Calculated properties

1. Y2RhPd (Pmc21): r2SCAN meta-GGA Im ε$_{inter}$ at ħω = 3 eV 13, Im ε$_{inter}$ at ħω = 5 eV 6.3
2. Zr$_6$InBi (Amm2): r2SCAN meta-GGA Im ε$_{inter}$ at ħω = 0.5 eV 74, Im ε$_{inter}$ at ħω = 0.75 eV 55, Im ε$_{inter}$ at ħω = 1 eV 38, Im ε$_{inter}$ at ħω = 1.25 eV 27, Im ε$_{inter}$ at ħω = 1.5 eV 24, Im ε$_{inter}$ at ħω = 2 eV 22
3. W$_3$B$_2$ (P4/mbm): r2SCAN meta-GGA Im ε$_{inter}$ at ħω = 3 eV 13, Im ε$_{inter}$ at ħω = 5 eV 13
4. Fe$_3$Co (Cmmm): r2SCAN meta-GGA Im ε$_{inter}$ at ħω = 3 eV 16, Im ε$_{inter}$ at ħω = 5 eV 5.7
5. Ca5PtGe2 (I4/mcm): r2SCAN meta-GGA Im ε$_{inter}$ at ħω = 3 eV 9.5, Im ε$_{inter}$ at ħω = 5 eV 6.0
6. IrTeSe$_2$ (P1): r2SCAN meta-GGA Im ε$_{inter}$ at ħω = 3 eV 14, Im ε$_{inter}$ at ħω = 5 eV 7.0
7. Y$_3$Mg$_2$Ir$_2$PdZn (Amm2): r2SCAN meta-GGA Im ε$_{inter}$ at ħω = 3 eV 13, Im ε$_{inter}$ at ħω = 5 eV 5.3
8. Ca$_2$Ag$_2$Si (C2/c): r2SCAN meta-GGA Im ε$_{inter}$ at ħω = 3 eV 7.2, Im ε$_{inter}$ at ħω = 5 eV 4.6